Calculated properties

Formula	Symmetry	Theory	Result
C8H17Cl4N3O4Sn	Ima2	r2SCAN + SOC	valence spin splitting 3 meV; conduction spin splitting 0.00 meV
Ca2CdSb2	Pnma	r2SCAN + SOC	valence spin splitting 0.00 meV; valence spin splitting coefficient α 0.00 eV Å; conduction spin splitting 0.00 meV; conduction spin splitting coefficient α 0.00 eV Å